| formula | space group | case | functional | remark | result |
|---|---|---|---|---|---|
| MoPtS3Te | P3m1 | - | r2SCAN+rVV10 | - | lowest zone-center optical phonon frequency (negative if imaginary) 25.58 cm^-1 |
| Ba2Sr2Bi2Se | I4/mmm, no. 139 | - | r2SCAN+rVV10 shifted to the HSE06 gap | - | calculated energy difference ΔE (absorption onset minus band gap) 0.07 eV; direct absorption edge (α = 10 μm⁻¹) 1.61 eV; direct-transition absorption coefficient α(589 nm) 30 per μm; ideal solar cell efficiency for a 0.5 μm thick absorber with direct absorption only 28.7 % |
| amorphous B37H32N31 at 2.618 g/cm³ | - | - | r2SCAN+rVV10 | a learned potential made the glass; the glass is under strong stress | constant-volume specific heat (harmonic approximation, 500 K) 1.58 J/g·K; constant-volume specific heat (harmonic approximation, 600 K) 1.81 J/g·K |
| HfCoNiSi3 | R3m | +0.5% biaxial strain in the (0001) plane | HSE06 | - | electronic DOS in a window of about ±0.2 eV centered on the Fermi energy 0.236 states/eV per atom |
| K6AlTe4Cl | P63mc, no. 186 | - | r2SCAN+rVV10 | - | V/N 35 Å³/atom |
| RbTlMoO4 | P21/m, no. 11 | - | r²SCAN | - | hole effective mass along [010] 0.62 m₀; effective hole mass along a direction 5° from the a axis 2.4 m₀; hole effective mass at 5° from the normal to the ab plane 13 m₀ |
| NaCaDyF6 | P3 | - | r²SCAN | - | minimum Dy–F interatomic distance 2.27 Å; minimum Na–F interatomic distance 2.28 Å; minimum Ca–F interatomic distance 2.37 Å |
| Mg4Te3SO16 | P-43m, no. 215 | - | SCAN0 | - | lowest photon energy hν with α ≥ 10 μm⁻¹ 6.995 eV; 589 nm reflectivity 2.493 %; refractive index at 589 nm 1.375; Im(ñ) at 589 nm 0.000; refractive index at 193 nm 1.596; Im(ñ) at 193 nm 0.033 |
| RbAgS3(001) | C2/c, no. 15 | 7.0 Å film | HSE06 | - | surface energy γ 0.1 J m-2 |
| amorphous AlN | - | interstitial Ti, mean over sites | HSE06 | this method missed its lab check in oxides; a learned potential made the glass | 0 → +1 charge transition level above the valence band top, atoms fixed in the relaxed structure of charge state 0 1.74 eV; E_C − E_t, vertical transition 0 → +1 1.74 eV |
| Ba2Hg(BO3)2 | C2/m, no. 12 | - | r²SCAN | - | average Bader volume of Ba 23.0 Å3; average Bader volume of Hg 18.7 Å3; average Bader volume of B 1.7 Å3; average Bader volume of O 14.8 Å3 |
| SrPdSb | P-6m2, no. 187 | - | MACE-MPA-0 (machine-learned potential) | - | C44 26.84 GPa; ν (Hill average) 0.290; longitudinal wave velocity of the polycrystalline aggregate 3.544 km/s; polycrystalline transverse sound velocity 1.929 km/s; Debye temperature (elastic) 212.8 K |
| Pm-3m FeCo(110) on Fd-3m C(110) | - | - | r2SCAN+rVV10 | - | smallest cross-interface atomic separation 2.07 Å |
| hexagonal TiSe (10-10)/fluorite CaF2 (111) stack | - | - | r2SCAN+rVV10 | - | smallest cross-interface atomic separation 2.01 Å; potential step due to the interface dipole 1.29 eV |
| MgZn2Te3 | Cc, no. 9 | tellurium-on-zinc antisite defect, site 4a at 0.0 0.25 0.5 | HSE06 | - | (2+/+) charge transition level above the VBM 0.21 eV; (2+/+) charge transition level below the CBM 2.37 eV; (+/0) charge transition level above the VBM 0.59 eV; (+/0) charge transition level below the CBM 2.00 eV; (0/-) charge transition level above the VBM 1.57 eV; (0/-) charge transition level below the CBM 1.01 eV |
| MnGaB | Cmmm | - | PBEsol+DMFT at 600 K with a fixed double counting, paramagnetic | - | DMFT gap in the paramagnetic phase 0.0 eV; mass enhancement m*/m from DFT+DMFT 2.20; γ per formula unit (DMFT) 12.7 mJ/(mol K²); largest DMFT instantaneous on-site magnetic moment (z component) 2.12 Bohr magnetons; largest long-time local moment (z component, paramagnetic DMFT) 0.90 Bohr magnetons |
| CsRbK2MgAs2 | R3m | - | MACE-MPA-0 (machine-learned potential) | - | lowest zone-center optical phonon frequency (negative if imaginary) 29.36 cm^-1 |
| ScGa3N4 | Cm | N vacancy, site 2a at 0.06 0 0.71 | DD-RSH-CAM | further charges may be stable | (3+/2+) charge transition level above the VBM 0.93 eV; (3+/2+) charge transition level below the CBM 2.81 eV; (2+/+) charge transition level above the VBM 1.24 eV; (2+/+) charge transition level below the CBM 2.50 eV; (+/0) charge transition level above the VBM 3.21 eV; (+/0) charge transition level below the CBM 0.53 eV |
| PbY2ZrO6 | C2, no. 5 | - | r²SCAN | - | theoretical density 6.69 g cm⁻³; E_compound − E_competing phases 102 meV/atom; E_coh 6.61 eV per atom |
| PdSbO4 | Pnc2, no. 30 | - | HSE06 | - | calculated minimum direct band gap 1.03 eV |
| Y3Zr2Sb3 | P63/mcm, no. 193 | - | Meep, on r2SCAN+rVV10 | - | polarization extinction ratio (PER) of the wire grid at 193 nm 21.7 dB; wire-grid transmission for the passed polarisation at 193 nm 33 % |
| MgFe2(PO4)2 | P1, no. 1 | neutral oxygen vacancy, site 1a at 0.81 0.37 0.38, O-rich | r2SCAN+U | - | Δμ_tot 0.0 Bohr magnetons |
| LaAlP2O6 | R-3m, no. 166 | at 10 GPa | G0W0+BSE | doubtful | lowest direct exciton binding energy 1.218 eV; first bright exciton energy E_X 4.654 eV; refractive index at 589 nm including excitonic effects 2.089 |
| Ba4LaS5 | I4/m, no. 87 | - | r2SCAN+rVV10 | - | barycentre of the filled part of the S 3p band referenced to the Fermi energy -3.84 eV |